BaMoO4 in P21/c, temperature: 400 by r²SCAN+U => κph ∥ c (400 K, BTE, r2SCAN with Hubbard U) 0.78 W/(m K)